Task: estimate the r²SCAN result for CrCuAl2 (P4/mmm).
Answer: small-sphere absorption in water over the 400–700 nm range 13 μm²/μm³ and small-sphere absorption in water over the 700–1350 nm range 5.7 μm²/μm³

Task: estimate the r2SCAN+rVV10 result for C10H8CdClN3O2 (P-1).
Answer: E_form -0.26 eV per atom

Task: estimate the r²SCAN result for InNb6Te8 (P-6).
Answer: unscreened Drude ħω_p 1.99 eV, lowest principal unscreened plasma frequency 0.43 eV, lowest plasmon energy 18.54 eV, interband absorption edge 0.53 eV, opaque-surface solar absorptance α_sol 55 % and visible light transmission (VLT) through a 10 nm film 26 %

Task: estimate the r2SCAN+rVV10 result for Cr(O2)F4 (P-1).
Answer: volume 13.0 A^3/atom

Task: estimate the HSE06 result for a magnesium substitutional on zinc complexed with an oxygen vacancy in InGaZnO4 (P2/m) (an ordered alloy).
Answer: ε(2+/0) − E_v 2.55 eV and E_c − ε(2+/0) 0.44 eV

Task: estimate the r²SCAN result for Zr4Ir7Si6 (Im-3m).
Answer: nearest-neighbour Ir–Si distance 2.48 Å and nearest-neighbour Zr–Ir distance 2.85 Å

Q: What does r2SCAN+U give for Eu2Mn(BO3)2 (C2/m)?
A: The mean Eu Bader volume is 17.4 Å3, the mean Mn Bader volume is 9.7 Å3, the mean B Bader volume is 1.6 Å3 and the mean O Bader volume is 13.6 Å3.

Task: estimate the HSE06 result for the (001) surface plane of CsCuS4 (P212121) (terminated by Cs over S, from the bulk band edges).
Answer: surface ionization energy 4.40 eV

Task: estimate the Meep, on r2SCAN with the gap of G0W0@r2SCAN result for Na2Er2B2TeO10 (P21/c) (gap: G0W0, wavelength: 193, period: 100, width: 30, height: 150).
Answer: wire grid polarizer contrast ratio at 193 nm 0.0 dB and wire-grid polarizer transmittance at 193 nm 96 %

Q: What does r²SCAN give for BaInGa (C2/m)?
A: The E_form is -0.58 eV per atom.

Q: What does HSE06 give for La4MnOS6 (P63mc)?
A: The calculated minimum direct energy gap is 3.30 eV.

Task: estimate the HSE06 result for a sulfur vacancy in 2H-SnS2 (P-3m1) (remark: further charges may be stable).
Answer: ε(2+/0) − E_v 1.56 eV and E_c − ε(2+/0) 0.84 eV

Q: What does r2SCAN+rVV10 give for AcMgGeCl (R-3m)?
A: The nearest-neighbour Mg–Ge distance is 2.76 Å and the nearest-neighbour Ac–Cl distance is 3.06 Å.

Q: What does r²SCAN give for NaMgAl(SO4)3 (R3c)?
A: The calculated minimum direct energy gap is 6.27 eV.

Q: What does r²SCAN give for YNiSi3 (I4mm)?
A: The real part of the dielectric function at 633 nm is 1.7 and the imaginary dielectric function ε_2(633 nm) is 26.

Q: What does r2SCAN+rVV10 with HSE06 band edges give for Ti(0001) bonded to Si3N4(0001) (α-silicon nitride type)?
A: The Schottky barrier to the conduction band is 2.82 eV.